DFT results

AMSET without the carriers' screening of phonons (r2SCAN's bands fitted to HSE06's, with spin-orbit coupling) run on Mg2AsN3 in Cmc21, no. 36 finished: mobility of holes at 900 K by AMSET = 2 cm²/(V s), peak power factor with holes at 900 K by AMSET = 7.4 μW/(cm K²), Seebeck coefficient with 10¹⁹ holes per cm³ at 900 K by AMSET = 567 μV/K, peak figure of merit with holes at 900 K for an assumed lattice = 0.54, mobility of holes at 900 K by AMSET along the second-best axis = 1 cm²/(V s), rate at which polar phonons scatter holes in the pure crystal at 900 K = 391.7 per ps